Calculated properties

## melt-quenched amorphous Zr53Cu20Ni16Ta11 (at.%)
r2SCAN results
remark: a learned potential made the glass
isochoric specific heat capacity from harmonic phonons at 500 K: 0.272 J g⁻¹ K⁻¹
isochoric specific heat capacity from harmonic phonons at 600 K: 0.273 J g⁻¹ K⁻¹

## non-crystalline Ti19.6Ta9Nb1.9Ba1.6O67.9
r2SCAN+rVV10 results
remark: a learned potential made the glass
isochoric specific heat capacity from harmonic phonons at 100 K: 0.178 J g⁻¹ K⁻¹
isochoric specific heat capacity from harmonic phonons at 150 K: 0.274 J g⁻¹ K⁻¹
isochoric specific heat capacity from harmonic phonons at 200 K: 0.350 J g⁻¹ K⁻¹
isochoric specific heat capacity from harmonic phonons at 250 K: 0.408 J g⁻¹ K⁻¹
isochoric specific heat capacity from harmonic phonons at 300 K: 0.452 J g⁻¹ K⁻¹
isochoric specific heat capacity from harmonic phonons at 400 K: 0.508 J g⁻¹ K⁻¹

## melt-quenched amorphous Co76Zr11B13 (at.%)
r2SCAN results
remark: a learned potential made the glass
isochoric specific heat capacity from harmonic phonons at 500 K: 0.424 J g⁻¹ K⁻¹
isochoric specific heat capacity from harmonic phonons at 600 K: 0.430 J g⁻¹ K⁻¹

## amorphous Zr58Ta36Ti6 oxide
r2SCAN+rVV10 results
remark: a learned potential made the glass
isochoric specific heat capacity from harmonic phonons at 100 K: 0.153 J g⁻¹ K⁻¹
isochoric specific heat capacity from harmonic phonons at 150 K: 0.234 J g⁻¹ K⁻¹
isochoric specific heat capacity from harmonic phonons at 200 K: 0.298 J g⁻¹ K⁻¹
isochoric specific heat capacity from harmonic phonons at 250 K: 0.346 J g⁻¹ K⁻¹
isochoric specific heat capacity from harmonic phonons at 300 K: 0.381 J g⁻¹ K⁻¹
isochoric specific heat capacity from harmonic phonons at 400 K: 0.427 J g⁻¹ K⁻¹